DFT results

Calculations on Rb2LiVO4 (Cmc21) with r²SCAN yield a Rb-projected mean phonon frequency of 80 cm-1, a Li-projected mean phonon frequency of 445 cm-1, a V-projected mean phonon frequency of 419 cm-1 and an O-projected mean phonon frequency of 399 cm-1. With HSE, we obtain for NaLiMnCl4 (Imma) a largest sphere-integrated Mn moment magnitude of 4.50 μB.